DFT (PBEsol) run on Ti4CN3 (Pm-3m) finished: lowest ω_opt(Γ) (< 0 if imaginary) = 279.8 cm⁻¹, mean linear expansion coefficient α at 300 K = 6.321 ×10⁻⁶ K⁻¹, macroscopic Grüneisen parameter at 300 K = 1.767, heat capacity at constant pressure (300 K) = 144.96 J/(mol K), absolute entropy at 298.15 K = 109.12 J/(mol K)
a learned potential, harmonic, on a structure that the potential relaxed and DFT didn't run on SrPd2H3 (Immm, orthorhombic) finished: upper-to-lower edge frequency ratio of the lowest phonon band gap (machine-learning potential, 1 if no gap) = 1.92, MLIP zero-point energy E_ZPE = 76.0 meV per atom, S_vib (298 K, MLIP) = 144.6 J/(mol K)